Computed values

Q: What does r2SCAN+U+rVV10 give for monoclinic SrIn₂TiF₈ in #10?
A: The density ρ is 4.25 g/cm³.